Computed values

We ran r2SCAN on monoclinic VU2S6 (P21/c) and found that its unit cell volume (Z = 2) is 368.5 Å³ and its volume per atom is 20.47 Å³.